DFT results

Q: What does r2SCAN give for Sn2Sc2Sr2O (I4/mmm)?
A: The mean Bader charge (Sr) is 1.35 e, the mean Bader charge (Sc) is 1.58 e, the mean Bader charge (Sn) is -2.17 e and the mean Bader charge (O) is -1.52 e.

Task: estimate the r2SCAN result for ScPdCuGa (F-43m).
Answer: unscreened plasma energy of free electrons 5.03 eV, lowest plasmon 13.72 eV, plasmonic quality −ε1/ε2 at 633 nm 0.83, sunlight absorbed by an opaque piece 41 %, daylight through a 10 nm film 48 % and mean interband ε2 from 800 to 2500 nm 32

Q: What does HSE06 give for AlInSc3N5 (I4mm)?
A: The calculated band gap is 1.43 eV.

Task: estimate the r²SCAN+U result for the (11-20) surface of Bi2NiTiO6 (R3) (ending in 2 O over O and, on the other side, ending in O over O and O).
Answer: mean surface energy 1.07 J/m², filled surface states above valence top 0.58 eV, empty surface states below conduction bottom 0.20 eV and mean tensile surface stress averaged over directions 1.0 N/m

Q: What does PBEsol give for Au4CaP2 (Cmmm)?
A: The volume is 17.9 Å³ per atom.

Q: What does MACE-MPA-0 (machine-learned potential) give for Sn2Mg2Sr (I4/mmm) (+1.2% uniaxial strain along [110])?
A: The lowest optical phonon at the zone centre (negative if imaginary) is 45.94 cm⁻¹.

Task: estimate the r2SCAN result for Zr3DyN2 (P-1).
Answer: formation energy -1.32 eV per atom

Task: estimate the r2SCAN result for NiCoTi4P2 (Pm).
Answer: field gradient Vzz (Co) -1.81 ×10²¹ V/m², field gradient's asymmetry (Co) 0.23, quadrupole coupling size (Co) 18.4 MHz, highest NQR line (Co) 3.92 MHz, field gradient Vzz (Ni) -1.64 ×10²¹ V/m² and field gradient's asymmetry (Ni) 0.79

Q: What does r2SCAN give for the Mo2B(103) surface (I4/m)?
A: The work function is 4.32 eV.

Task: estimate the r²SCAN+D3(BJ) result for TiAsPO6F2 (P3m1).
Answer: highest zone-centre vibration of the computed cell 1117 cm⁻¹

Q: What does r2SCAN give for ZnMnGa4S8 (C2)?
A: The mean on site force constant (Zn) is 102 N/m, the mean on site force constant (Mn) is 119 N/m, the mean on site force constant (Ga) is 185 N/m and the mean on site force constant (S) is 152 N/m.

Q: What does r2SCAN give for PdRh2Sr8 (P-1)?
A: The elastic constant (C11) is 24.0 GPa, the elastic constant (C12) is 13.7 GPa, the elastic constant (C13) is 10.9 GPa, the elastic constant (C22) is 38.1 GPa, the elastic constant (C23) is 12.9 GPa and the elastic constant (C33) is 36.6 GPa.

Q: What does r2SCAN give for cubic spinel V2MgO4 (+1.6% uniaxial strain along [001]) (remark: not the ground state; doubtful: the result may have an error that comes from the set-up or the analysis)?
A: The lowest optical phonon at the zone centre (negative if imaginary) is -1416 cm⁻¹.

Q: What does r2SCAN give for PtRhY2 (P4/mmm)?
A: The mean Bader charge (Y) is 1.68 e, the mean Bader charge (Rh) is -1.63 e and the mean Bader charge (Pt) is -1.74 e.

Q: What does HSE06 give for ScO2 (C2/m) (+2.4% biaxial strain in the (001) plane, other dimensions held)?
A: The calculated band gap is 5.13 eV.

Q: What does r²SCAN+rVV10 shifted to the HSE06 gap give for Ba6Ge2NH (P2_1/c)?
A: The refractive index at long wavelengths is 3.64, the electronic permittivity is 13.2, the refractive index at 589 nm is 3.41, the birefringence at long wavelengths is 0.104, the birefringence at 589 nm is 0.352 and the onset of direct absorption at 1 per μm is 1.00 eV.

Task: estimate the r2SCAN result for Ba2GeSi (Amm2).
Answer: permittivity at 633 nm (ε1) 8.5 and permittivity at 633 nm (ε2) 11

Q: What does HSE06 give for the VRbO3(010) surface (Pbcm) (O termination above Rb, from the bulk band edges)?
A: The surface electron affinity is 2.82 eV.

Task: estimate the r2SCAN result for Pu2Fr2O7 (C2/m).
Answer: electron effective mass 9.40 electron masses

Q: What does r2SCAN give for Ga4Pt2ScSr (Amm2)?
A: The elastic constant (C44) is 30.8 GPa, the elastic constant (C55) is 44.3 GPa and the elastic constant (C66) is 72.0 GPa.

Task: estimate the r2SCAN result for Ga2Ca3N4 (C2/m) (at 600 K).
Answer: median free path (heat carriers) 20 nm, median speed (heat carriers) 3.8 km/s and median lifetime (heat carriers) 4.5 ps

Task: estimate the r2SCAN result for YSiF7 (P2_1).
Answer: elastic constant (C44) 41.3 GPa, elastic constant (C55) 41.3 GPa, elastic constant (C66) 88.8 GPa, elastic constant (C15) 11.5 GPa, elastic constant (C25) 15.7 GPa and elastic constant (C35) -5.5 GPa

Task: estimate the LAK result for Ag_Bi in rhombohedral Bi (R-3m) (1 in 32) (remark: doubtful: it includes the strain energy of another functional's geometry).
Answer: substitution energy 1.60 eV

Task: estimate the vdW-DF3-opt2 result for In2Au2ZrScMg2 (P-4m2).
Answer: volume 19.9 Å³ per atom